Computed values

D in Rh with 1000 ppm Ir at 175 °C was studied in PBE with harmonic transition-state theory and trapping, where its log10 of the apparent D in m²/s equals -11.66.